Computed values

At the DFT-r2SCAN level, BaMgF₄ (barium magnesium fluoride) [Cmcm] shows a percent change in lattice parameter a per 1% change in volume of 0.24, a percentage b-axis strain at 1% volumetric strain of 0.56 and a % change in c per 1% change in cell volume of 0.20.
According to DFT-r2SCAN, the Yb-Cu-Bi compound YbCuBi [P6₃mc] has a percent change in lattice parameter a per 1% change in volume of 0.20 and a % change in c per 1% change in cell volume of 0.59.